Task: estimate the DFT (r2SCAN) result for Rh₄Hf₂MgLi (space group #166).
Answer: mean Li Bader volume 3.0 Å^3, mean Mg Bader volume 5.1 Å^3, mean Hf Bader volume 13.0 Å^3 and mean Rh Bader volume 22.2 Å^3

Task: estimate the r2SCAN, harmonic result for Li₂Rb₂GeO₄ (space group #2).
Answer: lowest optical phonon frequency ω_opt(Γ) in r2SCAN (< 0 if imaginary) 59 cm^-1, frequency of the top phonon branch at Γ at the r2SCAN level, ignoring LO-TO splitting 767 cm^-1, lowest wavenumber of the cell-doubling phonons calculated with r2SCAN (negative if imaginary) 35 cm^-1, r²SCAN minimum phonon frequency (negative if imaginary, otherwise set to 0) 0 cm^-1, maximum phonon wavenumber at the r2SCAN level 792 cm^-1 and r²SCAN mean phonon frequency 328 cm^-1

Task: estimate the DFT (r2SCAN) result for AuYF₆ (space group #84).
Answer: enthalpy of formation -2.77 eV/atom

Q: What does DFT (r2SCAN) give for Al₂Ag₄MgY (space group #166)?
A: The unscreened Drude plasma frequency ħω_p is 5.92 eV, the ħω of the lowest plasmon is 11.63 eV, the plasmonic figure of merit −ε′/ε″ at 633 nm is 0.92, the solar absorptance of an opaque sample is 32 %, the daylight transmittance of a 10 nm film is 39 % and the width of the hyperbolic frequency range is 0.00 eV.

Q: What does evGW0 give for KSbSe2 (space group P-1) (on the r2SCAN+rVV10 structure)?
A: The theoretical bandgap energy is 2.58 eV.

Q: What does PET-OMat-S (machine-learned potential) give for CoIrNb (space group #194) (+3.6% uniaxial strain along [11-20])?
A: The minimum optical phonon frequency ω_min at the Γ point (imaginary modes negative) is 73.22 cm^-1.

Task: estimate the DFT (r2SCAN) result for Ga₄PtRhSc₂ (space group #38).
Answer: principal component of the electric field gradient at the rhodium site 4.05 ×10²¹ V/m² and Rh quadrupolar asymmetry parameter η_Q 0.27

Task: estimate the PET-OMat-S (machine-learned potential) result for SnPt₂VCa (space group #119).
Answer: atomic volume 20.8 Å3/atom

Task: estimate the DFT (r2SCAN) result for Zn₁₅Au₂Tb₂ (space group #166).
Answer: atomic volume 15.9 Å3/atom

Q: What does r2SCAN+D3(BJ) give for Sn₂PtS₅Se (space group #156)?
A: The atomic volume is 22.1 Å3/atom.

Q: What does r2SCAN+rVV10 give for a neutral Se-site vacancy (V_Se) in HgMgSe₂ (space group #156) (site 1a at 0 0 0.63, Se-rich)?
A: The formation energy without structural relaxation is 2.76 eV and the change in net magnetisation is 0.0 μB.

Task: estimate the HSE06 + SOC result for the InAs₁₋ₓSbₓ (x = 0.9375)–InₓGa₁₋ₓSb (x = 0.5625) heterointerface on a (001) InP₀.₀₆₂₅Sb₀.₉₃₇₅ substrate (remark: a layer has next to no gap).
Answer: conduction band offset of the second layer with respect to the first layer 0.017 eV, valence band offset of the first layer with respect to the second layer -0.102 eV, theoretical energy gap of the first layer 0.008 eV and theoretical energy gap of the second layer -0.078 eV

Task: estimate the r2SCAN+rVV10 result for amorphous C46Si35B11H8 at 2.698 g/cm³ (remark: a learned potential made the glass).
Answer: harmonic specific heat at 500 K 1.12 kJ/(kg K) and harmonic specific heat at 600 K 1.21 kJ/(kg K)

Task: estimate the DFT (r2SCAN) result for Ag2SnSe2 (space group R-3m).
Answer: electronic density of states N(E_F) with SO coupling 0.10 per eV per atom

Q: What does DFT (r2SCAN) give for Al₂CuIr₂CrZr₂ (space group #115)?
A: The principal component of the electric field gradient at the zirconium site is -1.96 ×10²¹ V/m², the Zr quadrupolar asymmetry parameter η_Q is 0.24, the unsigned quadrupole coupling constant (QCC) of Zr is 8.34 MHz, the maximum zirconium nuclear quadrupole resonance (NQR) frequency is 2.47 MHz, the principal component of the electric field gradient at the chromium site is -0.69 ×10²¹ V/m² and the Cr quadrupolar asymmetry parameter η_Q is 0.00.

Q: What does DFT (r2SCAN) give for TiIr2Zn (space group Fm-3m)?
A: The plasma frequency ω_p is 1.58 eV, the rms electron group velocity at E_F is 4.04 ×10⁵ m/s and the λ × ρ_0 is 88.5 ×10⁻¹⁶ Ω m².

Task: estimate the r2SCAN with HSE06 band edges result for a Ge self-interstitial (Geᵢ) in chalcopyrite ZnGeP₂ (in the growth that favours it most).
Answer: E_f(q = +2, E_F = E_VBM) 2.58 eV, E_f(q = +1, E_F = E_VBM) 3.66 eV, E_f(q = 0, E_F = E_VBM) 4.23 eV, E_f(q = -1, E_F = E_VBM) 5.83 eV and E_f(q = -2, E_F = E_VBM) 7.45 eV

Task: estimate the DFT (r2SCAN) result for Au₂Pd₈As (space group #123).
Answer: reflectivity (450 nm) 56 %, reflectivity (550 nm) 61 %, reflectivity (633 nm) 60 % and reflectivity (650 nm) 60 %

Task: estimate the TM result for URb₂Br₆ (space group #225).
Answer: maximum spin magnetic moment on a single atom 2.112 μB

Task: estimate the hybrid DFT (HSE06) result for MoZrBa₂O₆ (space group #139).
Answer: high-frequency dielectric constant 5.10, n 2.26, Δn 0.007, electronic zero-frequency reflectivity R(0) 0.149 and clamped-ion polarisability 19.6 Å³ per formula unit

Task: estimate the DFT (r2SCAN) result for V₅Ba₂As₅ (space group #87).
Answer: calculated density 5.44 g/cm^3, signed distance to the hull of all other phases (positive above) 54 meV/atom, cohesion energy 4.27 eV/atom and density of states at the Fermi level 0.33 per eV per atom

Q: What does rev-vdW-DF2 give for α-Gd?
A: The bulk elastic modulus is 37 GPa.
Experimentally, it has a bulk modulus of 37.6 GPa (298 K).

Task: estimate the r2SCAN+rVV10 result for CaLaP (space group I4/mmm).
Answer: product of resistivity and electron mean free path along the least favourable axis 342 ×10⁻¹⁶ Ω m²

Q: What does DFT (r2SCAN) give for PtPdSi (space group #62)?
A: The first-neighbor distance r(Pt–Si) is 2.34 Å and the first-neighbor distance r(Pd–Si) is 2.46 Å.